{"compound": "CsMnF4", "space_group": "No. 85", "method": "r2SCAN+U", "effective density of states in the valence band at room temperature [cm^-3]": 2.2e+20, "energy offset ΔE to the next same-spin valence band [eV]": 0.39, "magnitude of the VBM offset between spin channels [eV]": 2.30}
{"compound": "MgVRh2", "space_group": "No. 225", "method": "LDA (VWN)", "density of electronic states g(E) within roughly 0.2 eV on either side of the Fermi level [states/eV per atom]": 1.268, "mean Fermi speed [10⁵ m/s]": 2.037, "spin polarization near E_F [%]": 15.81, "max. atomic spin moment m_s [Bohr magnetons]": 0.177}
{"compound": "MgRuGe2", "space_group": "No. 63", "method": "DFT-r2SCAN", "ε″ (interband, 3 eV)": 20, "ε″ (interband, 5 eV)": 14}
{"compound": "Pd9Cu2Bi", "space_group": "No. 123", "method": "rev-vdW-DF2", "density of electronic states g(E) within roughly 0.4 eV on either side of the Fermi level [states/eV per atom]": 0.849}
{"compound": "AgPbSeF", "space_group": "No. 129", "system": "under biaxial strain of -1.5% in the (001) plane", "method": "DFT-r2SCAN", "lattice strain perpendicular to the (001) planes [%]": 1.985}
{"compound": "LiAlH4", "space_group": "Pnma", "method": "DFT-r2SCAN", "first-step weight loss due to H2 release [%]": 5.31}
{"compound": "Na4Ga3Ge3O12Br sodalite", "system": "calculated at 300 K", "method": "DFT-r2SCAN", "cutoff frequency for 50% of the phonon heat transport [cm-1]": 34, "cutoff frequency for 90% of the phonon heat transport [cm-1]": 100}
{"compound": "MnRu2Zn", "space_group": "No. 123", "method": "DFT-r2SCAN", "electronic DOS at the Fermi energy [per eV per atom]": 0.44}
{"compound": "YbCo2", "space_group": "No. 227", "system": "under biaxial strain of +1% in the (001) plane", "method": "DFT-PBEsol", "remark": "without LO-TO splitting", "highest optical phonon frequency at Γ [cm-1]": 270}
{"compound": "half-Heusler ScPtBi", "system": "gap: HSE06, wavelength: 365, period: 100, width: 30, height: 150", "method": "an index that was given by hand", "remark": "with an index that was given by hand", "wire-grid polarizer extinction ratio at 365 nm [dB]": 35.8, "WGP transmittance at 365 nm [%]": 64, "film refractive index at 365 nm": 3.12, "film extinction coefficient at 365 nm": 2.50}
{"compound": "Al2Se2Te", "space_group": "No. 109", "system": "uniaxially strained by -4.5% along [100]", "method": "DFT-PBEsol", "wavenumber of the lowest-lying optical phonon at the Brillouin zone centre (negative if imaginary) [cm-1]": 46.65, "⟨ε_∞⟩": 6.488, "long-wavelength index of refraction (isotropic average)": 2.547}
{"compound": "Ag2PdIrF8", "space_group": "No. 2", "method": "DFT-r2SCAN", "energy offset ΔE to the next same-spin valence band [eV]": 0.00}
{"compound": "La3Ag3Al8", "space_group": "No. 71", "method": "DFT-r2SCAN", "second-order elastic constant C11 [GPa]": 147, "second-order elastic constant C12 [GPa]": 60.1, "second-order elastic constant C13 [GPa]": 40.2, "second-order elastic constant C22 [GPa]": 112, "second-order elastic constant C23 [GPa]": 54.4, "second-order elastic constant C33 [GPa]": 134}
{"compound": "τ-MnAl", "space_group": "P4/mmm", "system": "+1% uniaxial strain along [100], other dimensions held", "method": "HISS", "remark": "doubtful", "wavenumber of the lowest-lying optical phonon at the Brillouin zone centre (negative if imaginary) [cm-1]": 217.8}
{"compound": "LiNi2TeO6", "space_group": "No. 146", "method": "r2SCAN+U shifted to the HSE06 gap", "computed absorption onset energy minus bandgap [eV]": 0.11, "lowest photon energy with direct absorption coefficient α_dir ≥ 10 μm⁻¹ [eV]": 2.46, "α at 589 nm (direct transitions only) [per μm]": 0.00, "theoretical maximum power conversion efficiency of a 0.5 μm thick solar cell from direct absorption [%]": 13.6}
{"compound": "Rb2TeSe2", "space_group": "No. 36", "method": "r2SCAN+SOC", "remark": "The undoped crystal's own electrons and holes change the coefficient by 10 μV/K or more up to 10¹⁹ per cm³ at 900 K, and the second set's often at heavier doping and lower temperature too. Those values hang on the gap, and on giving electrons and holes the same relaxation time. r2SCAN usually makes a gap too narrow. HSE06 gives these bands a gap of 1.41 eV", "electrical conductivity per relaxation time σ/τ of the undoped material at 600 K [×10¹⁸ per Ω m s]": 0.00080, "electrical conductivity per relaxation time σ/τ of the undoped material at 900 K [×10¹⁸ per Ω m s]": 0.033}
{"compound": "Mg2GeSiAs4", "space_group": "I-4", "method": "r2SCAN+rVV10", "magnetization M [Bohr magnetons per atom]": 0.00}
{"compound": "IrAgZn4", "space_group": "No. 12", "method": "DFT-r2SCAN", "ε″ (interband, 3 eV)": 12, "ε″ (interband, 5 eV)": 8.5}
{"compound": "A-type lanthanum oxide", "system": "Si–O defect pair (Si_La–O_i)", "method": "DFT-HSE06", "net magnetic moment of the defect with charge +2 [Bohr magnetons]": 1, "net magnetic moment of the defect with charge +1 [Bohr magnetons]": 0, "net magnetic moment of the defect with charge -1 [Bohr magnetons]": 0}
{"compound": "β-molybdenum monoboride", "system": "under biaxial strain of +1.2% in the (100) plane", "method": "MACE-MPA-0 (machine-learned potential)", "remark": "without LO-TO splitting", "highest optical phonon frequency at Γ [cm-1]": 645}
{"compound": "In4Ga3P2As5", "space_group": "No. 160", "system": "neutral As vacancy (VAs) (site 4 of 5), relative to the pure elements, supercell of 42 atoms", "method": "DFT-HSE06", "remark": "doubtful: it includes the strain energy of another functional's geometry", "formation energy [eV]": 2.71}
{"compound": "Sr5Ca5Bi6", "space_group": "No. 38", "method": "r2SCAN+rVV10", "formation energy [eV atom⁻¹]": -1.06}
{"compound": "V9W4", "space_group": "No. 166", "method": "DFT-r2SCAN", "average V Bader charge [e]": 0.32, "average W Bader charge [e]": -0.72}
{"compound": "Sr6As2PN", "space_group": "No. 14", "method": "r2SCAN+rVV10 shifted to the HSE06 gap", "principal refractive index at 589 nm (axis close to the bc-plane normal)": 3.06, "n(589 nm) at 4° from c": 3.20, "b-axis refractive index at 589 nm": 3.33}